GFN1-xTB (tight binding) predicts that CuAu-ordered Ga2PAs has a unit-cell volume of 92.71 Å³ and a number of formula units Z of 1.
DFT (r2SCAN) gives Li3Cu3V2O8 [P1] a conventional cell volume (Z = 1) of 175.2 Å³.
DFT (r2SCAN) predicts that Na4Ag2SbP [Amm2] has a volume of the unit cell of 382.1 Å³ and a number of formula units Z of 2.
MS0 predicts that HfTi2Re [Immm] has a cell volume V (Z = 2) of 138.5 Å³.
DFT-LDA gives GeSc2Te4 [Cmme] a cell volume V of 764.3 Å³ and a number of atoms in the cell of 28.
r2SCAN+U gives FeTiO3 [Cc] a unit cell volume (Z = 4) of 210.6 Å³.
HSE12s gives MnIr2In4 [R-3m] (remark: not the ground state) a unit cell volume (hexagonal axes, 21 atoms) of 399.6 Å³.
PET-OMAD-S (machine-learned potential) gives BaMgAg [I4/mmm] a cell volume V of 359.6 Å³, a number of formula units Z of 4 and a volume per atom of 29.97 Å³.
HSEsol predicts that Rh3Pd3Zn3InGa2 [Cmm2] has a volume of the conventional unit cell (24 atoms) of 334.4 Å³ and a volume per atom of 13.93 Å³.
DFT (PBEsol) predicts that La2Zn2AsSbO2 [P4mm] has a volume of the conventional unit cell (Z = 1) of 155.9 Å³ and a volume per atom of 19.49 Å³.
DFT (PBE) gives HfTi2TaO8 [Pmmm] a unit cell volume of 139.6 Å³ and a number of atoms in the cell of 12.
DFT-LDA gives Ta3Ge2Si [P-3m1] a cell volume (6 atoms) of 101.6 Å³.
PET-OMat-S (machine-learned potential) gives GeTiO4 [F-43m] a unit cell volume (Z = 4) of 555.5 Å³.
DFT (r2SCAN) predicts that A15 Nb3Al [Pm-3n] has a unit cell volume (8 atoms) of 139.3 Å³.
DFT (r2SCAN) predicts that Mn4CN [Fdd2] has a conventional cell volume (Z = 8) of 495.7 Å³.
DFT (r2SCAN) predicts that TlHPO3 [P21/c] has a unit cell volume (Z = 4) of 366.7 Å³ and a volume per atom of 15.28 Å³.
PET-OMAD-S (machine-learned potential) gives SC16 GaAs a unit cell volume (16 atoms) of 334.3 Å³.
HSE03 predicts that FeAu2In [Pmmm] has a volume of the conventional unit cell of 70.47 Å³ and a number of formula units Z of 1.
DFT (PBEsol) gives FeOF [P41212] (remark: not the ground state; doubtful) a cell volume (12 atoms) of 121.3 Å³.
SevenNet-l3i5 (machine-learned potential) predicts that ordered Al0.5InGa0.5O3 [R3] has a volume of the unit cell (hexagonal axes) of 330.9 Å³, a number of atoms in the cell of 30 and a volume per atom of 11.03 Å³.
DFT-LDA gives ordered Nb0.75Ta0.25Co3 [R-3m] a conventional cell volume (hexagonal axes, 48 atoms) of 539.9 Å³ and a volume per atom of 11.25 Å³.
DFT (r2SCAN) predicts that Li4Ga3H12(BH4) [P2] has a volume of the conventional unit cell of 277.4 Å³ and a number of atoms in the cell of 24.
DFT (r2SCAN) predicts that CsOsO4 [I41/a] has a volume of the conventional unit cell (24 atoms) of 518.2 Å³.
optB88-vdW predicts that Sc3As2 [R-3m] has a unit cell volume (hexagonal axes) of 340.7 Å³, a number of formula units Z of 3 and a volume per atom of 22.72 Å³.